Computed values

Calculations on GaAl2PSb2 (P3m1, no. 156) with DFT (LDA) yield a unit cell volume of 152.4 Å³, a number of atoms in the cell of 6 and a volume per atom of 25.41 Å³. With DFT (PBE), we obtain for MgZrBi (P4/nmm) a volume of the unit cell of 148.7 Å³, a number of atoms in the cell of 6 and a volume per atom of 24.79 Å³. With DFT (PBE), we obtain for bcc silver a unit cell volume of 35.84 Å³, a number of atoms in the cell of 2 and a volume per atom of 17.92 Å³. With hybrid DFT (HSE06), we obtain for MgZrSe2 (P63/mmc) a volume of the unit cell of 160.3 Å³ and a number of formula units Z of 2. Calculations on Al5AsSb4 (R3m, no. 160) with DFT (LDA) yield a conventional cell volume (hexagonal axes) of 814.3 Å³ and a number of formula units Z of 3. With DFT (PBEsol), we obtain for HfRuN2 (P-6m2, no. 187) a cell volume V (4 atoms) of 42.81 Å³ and a volume per atom of 10.70 Å³. Calculations on HfOTe (P4/nmm, no. 129) with DFT (PBE) yield a unit cell volume (6 atoms) of 129.6 Å³. Calculations on HfW (P4/mmm, no. 123) with PET-OMat-S (machine-learned potential) yield a volume of the unit cell (2 atoms) of 37.48 Å³. Calculations on W3ZrS4Te4 (P3m1) with r2SCAN+D3(BJ) yield a conventional cell volume of 266.6 Å³ and a number of atoms in the cell of 12. With r2SCAN+rVV10, we obtain for Ba2MnZrSe5 (Cmc21, no. 36) a unit cell volume (Z = 4) of 1011 Å³. With DFT (r2SCAN), we obtain for Fe5Ni4Si3 (Imm2) a unit cell volume of 266.1 Å³ and a number of formula units Z of 2. With DFT (r2SCAN), we obtain for cubic BaFeO3 a unit-cell volume (5 atoms) of 61.21 Å³ and a volume per atom of 12.24 Å³. Calculations on TaIrSi (Pnma, no. 62) with DFT (r2SCAN) yield a unit cell volume (Z = 4) of 176.0 Å³. With hybrid DFT (HSE06), we obtain for BaRh3B2 (P6/mmm, no. 191) a volume of the conventional unit cell (6 atoms) of 83.10 Å³. With DFT (r2SCAN), we obtain for MnCuAu6 (C2/m, no. 12) a unit cell volume (16 atoms) of 264.8 Å³ and a volume per atom of 16.55 Å³. With DFT (r2SCAN), we obtain for NaLaEuH6 (P3) a unit cell volume (Z = 1) of 120.4 Å³. Calculations on Ti3AlN (Pm-3m, no. 221) with DFT (PBEsol) yield a unit cell volume of 68.17 Å³ and a number of formula units Z of 1. With hybrid DFT (HSE06), we obtain for TaZn3 (P-6m2, no. 187) a cell volume V (4 atoms) of 63.98 Å³ and a volume per atom of 15.99 Å³. Calculations on TaZr2Mn (Immm, no. 71) with HISS yield a unit cell volume of 147.3 Å³, a number of formula units Z of 2 and a volume per atom of 18.41 Å³. Calculations on MnFeCo6 (P4/mmm) with SevenNet-0 (machine-learned potential) yield a volume of the conventional unit cell of 87.46 Å³ and a number of atoms in the cell of 8. With r2SCAN+rVV10, we obtain for Na3Cu3P2 (P-3m1) a unit-cell volume of 174.3 Å³ and a number of formula units Z of 1. Calculations on B1 yttrium monoselenide with PET-OMat-S (machine-learned potential) yield a unit cell volume (8 atoms) of 192.0 Å³ and a volume per atom of 24.00 Å³. With BLYP, we obtain for magnesium iron hydride (Fm-3m, no. 225) a unit-cell volume (Z = 4) of 270.4 Å³. Calculations on Ir4Ni (R-3m, no. 166) with DFT (r2SCAN) yield a unit-cell volume (hexagonal axes) of 203.6 Å³ and a number of formula units Z of 3. With DFT (r2SCAN), we obtain for hexagonal niobium disilicide a cell volume V (9 atoms) of 130.9 Å³. With vdW-DF-cx, we obtain for VNi5 (P-62m) a unit cell volume (6 atoms) of 64.12 Å³ and a volume per atom of 10.69 Å³. With DFT (r2SCAN), we obtain for MgHgS2 (Pmc21, no. 26) a cell volume of 194.2 Å³ and a number of atoms in the cell of 8. With DFT (PBEsol), we obtain for MgAc2O4 (I4/mmm, no. 139) a cell volume V of 201.5 Å³ and a number of formula units Z of 2. With hybrid DFT (HSE06), we obtain for NbAu2Co (P4/mmm, no. 123) (remark: doubtful: the cell isn't fully relaxed) a unit cell volume of 66.63 Å³ and a number of formula units Z of 1. Calculations on Mn4VO5 (Immm, no. 71) with r2SCAN+U yield a unit-cell volume (Z = 2) of 216.0 Å³ and a volume per atom of 10.80 Å³. Calculations on SrCaRu2O6 (P4/mmm, no. 123) with SCAN (remark: doubtful: the run may have ended in a false, metastable or unconverged electronic or spin state) yield a unit cell volume (10 atoms) of 118.6 Å³. Calculations on Cs2ZnGe3Se8 (P212121, no. 19) with revPBE (remark: it relaxed far from the starting structure) yield a volume of the unit cell (56 atoms) of 2139 Å³.